When Fe$_{2}$Si$_{4}$O$_{11}$ in No. 2 is calculated with r2SCAN+U+rVV10, the volume of the conventional unit cell is 232.1 Å³, the number of atoms in the cell is 17 and the volume per atom is 13.65 Å³.
When MoW6 in C2/m is calculated with PBEsol, the volume of the conventional unit cell (Z = 2) is 218.8 Å³.
We ran r2SCAN on Sc3ZrIr2Rh2 in P4mm and found that its unit-cell volume is 135.7 Å³ and its number of formula units Z is 1.
We ran r2SCAN+D4 on Li$_{2}$TiSiO$_{5}$ in No. 129 and found that its unit cell volume is 179.8 Å³ and its number of atoms in the cell is 18.